compound	symmetry	system	theory	remark	result	experiment
CaRh3Si2	P6/mmm	-	LDA	-	density of states within about 0.2 eV of the Fermi energy 0.283 states/eV per atom	-
titanium	R-3m, no. 166	+1.6% strain along [1-100], no Poisson relaxation	r2SCAN	-	density of states within about 0.2 eV of the Fermi energy 1.114 states/eV per atom; average Fermi velocity 2.925 10⁵ m/s; total energy per atom referenced to zero strain 1.788 meV/atom; uniaxial stress (tension positive) 2.872 GPa	-
Mo5Pt	Cmmm	-	PBEsol	-	density of states within about 0.2 eV of the Fermi energy 0.971 states/eV per atom; arithmetic mean of the Voigt and Reuss shear moduli 78.04 GPa; E_Hill 214.2 GPa; isotropically averaged Drude plasma energy 5.027 eV; ⟨ρλ⟩ (orientational average) 8.445 10⁻¹⁶ Ω m²; νH 0.373	-
ZrNi2Si2	I4/mmm, no. 139	(001) plane strained biaxially by +1.2%	HSE06	-	density of states within about 0.2 eV of the Fermi energy 0.346 states/eV per atom; total energy per atom referenced to zero strain 2.446 meV/atom; half-trace of the in-plane stress tensor (compression negative) 2.480 GPa	-
C49-titanium disilicide	-	(100) plane strained biaxially by +1%	PBEsol	-	density of states within about 0.2 eV of the Fermi energy 0.265 states/eV per atom; total energy per atom referenced to zero strain 2.307 meV/atom; half-trace of the in-plane stress tensor (compression negative) 2.608 GPa	-
AuAl	P2_1/m, no. 11	+1.5% uniaxial strain parallel to [001]	PBEsol	-	density of states within about 0.2 eV of the Fermi energy 0.236 states/eV per atom; uniaxial stress (tension positive) 2.018 GPa	-
MnCo2Sn	Fm-3m	+3% uniaxial strain along [110]	HSE06	doubtful: the cells may be in different spin or electronic states, so their differences needn't come from the stated change	density of states within about 0.2 eV of the Fermi energy 0.458 states/eV per atom; spin polarization P close to the Fermi level -40.63 %; maximum site-projected spin moment 3.815 μB	unstrained MnCo2Sn (L2_1, Fm-3m): ordered moment = 4 μB (for Mn)
Y4NO3	Pm-3m, no. 221	-	r2SCAN+rVV10	-	density of states within about 0.2 eV of the Fermi energy 0.295 states/eV per atom	-
TiNb2	Cmcm, no. 63	-	LDA	-	density of states within about 0.2 eV of the Fermi energy 1.507 states/eV per atom	-
Sc2InO	R-3m	-	HSE06	-	density of states within about 0.2 eV of the Fermi energy 0.233 states/eV per atom; average Fermi velocity 6.205 10⁵ m/s; arithmetic mean of the Voigt and Reuss shear moduli 75.03 GPa; E_Hill 182.8 GPa; C11 214.1 GPa; C12 51.61 GPa	-
RuPd3Ni2Si3	Amm2, no. 38	-	BEEF-vdW	-	density of states within about 0.2 eV of the Fermi energy 0.509 states/eV per atom	-
V2ReS6	Cm, no. 8	+1.5% uniaxial strain parallel to [010]	r2SCAN+D3(BJ)	-	density of states within about 0.2 eV of the Fermi energy 0.407 states/eV per atom; total energy per atom referenced to zero strain 2.306 meV/atom; uniaxial stress (tension positive) 2.923 GPa	-